Calculated properties

Within r²SCAN, CoLaRhSi2 (I-4m2, #119) is found to have an elastic shear modulus of 68.4 GPa, a Young's modulus (Y) of 172 GPa, a Poisson's ratio of 0.26, a ρ of 6.94 g/cm³, a K of 116 GPa and a universal elastic anisotropy (AU) of 0.58.
C18H15FO (Pc, #7) was studied in r²SCAN+rVV10, where its E_hull equals 247 meV/atom, its cohesive energy Ec equals 5.13 eV per atom and its ρ equals 1.38 g/cm³.